Computed values

r2SCAN meta-GGA run on ordered Sr3Al1.5Ga0.5As4 [P1, No. 1] finished: unit cell volume (18 atoms) = 486.9 Å³
r2SCAN meta-GGA run on VZnCd2In3 [C2/m] finished: unit cell volume = 294.4 Å³, number of atoms in the cell = 14
DFT-LDA run on CdSiAs2 (cadmium silicon arsenide) [P-4m2, No. 115] finished: unit cell volume (Z = 1) = 92.64 Å³
PET-OMat-S (machine-learned potential) run on Ga2AlPAs2 [I-4m2, No. 119] finished: unit cell volume = 272.4 Å³, number of formula units Z = 2